Computed values

Formula & Symmetry & Method & CIELAB lightness & CIELAB a* (+ red, − green) & CIELAB b* & C*$_{ab}$ \\
\hline
Hf2MoRu & P4/mmm & DFT (r2SCAN) & 78 & 1 & 9 & 9 \\
Ge$_{2}$Ir$_{3}$P$_{2}$ & No. 14 & DFT (r2SCAN) & 74 & 0.00 & -1 & 1 \\
C$_{4}$Dy$_{4}$Ni$_{13}$ & No. 65 & DFT (r2SCAN) & 77 & 2 & 3 & 4 \\
Bi$_{5}$O$_{2}$S$_{5}$ & No. 12 & DFT (r2SCAN) & 69 & -1 & -5 & 5 \\
Rh2PtZn & I-4m2 & DFT (r2SCAN) & 85 & 3 & -2 & 3 \\
Al$_{3}$MgZn & No. 11 & DFT (r2SCAN) & 94 & 0.00 & -1 & 1 \\
LaRh2Bi & R-3m & DFT (r2SCAN) & 74 & 0.00 & -1 & 1 \\
Hf$_{4}$IrRu$_{3}$ & No. 139 & DFT (r2SCAN) & 74 & 3 & 3 & 4 \\
AlSi$_{3}$Sr$_{2}$Zn$_{4}$ & No. 115 & DFT (r2SCAN) & 76 & 0.00 & -5 & 5 \\
La2TiPt4Si3 & P-4m2 & DFT (r2SCAN) & 72 & 7 & -5 & 8 \\
AgAu$_{3}$Sn & No. 63 & DFT (r2SCAN) & 87 & 0.00 & 4 & 4 \\
Ca$_{2}$Ga$_{4}$Pt$_{3}$Rh & No. 115 & DFT (r2SCAN) & 83 & -2 & 6 & 6 \\
Sc5GaS4 & I4/m & DFT (r2SCAN) & 73 & -1 & 7 & 7 \\
Co$_{2}$HfMg & No. 225 & DFT (r2SCAN) & 76 & 1 & 0.00 & 1 \\
AuPd$_{12}$Sn$_{3}$ & No. 123 & DFT (r2SCAN) & 83 & -1 & 2 & 2 \\
Fe$_{2}$Zn$_{3}$Zr$_{3}$ & No. 189 & DFT (r2SCAN) & 79 & 2 & -1 & 3 \\
CdPd$_{2}$Sc & No. 225 & DFT (r2SCAN) & 67 & 3 & -1 & 3 \\
GaGeNi$_{2}$ & No. 4 & DFT (r2SCAN) & 79 & 1 & 6 & 6 \\
Sc$_{6}$SnTe$_{5}$ & No. 12 & r2SCAN+rVV10 & 65 & -1 & 5 & 5 \\
TaW4Cr & P4/mmm & DFT (r2SCAN) & 80 & -1 & 1 & 1 \\
Hf$_{2}$Sb$_{3}$Zn & No. 115 & DFT (r2SCAN) & 71 & 5 & -2 & 5 \\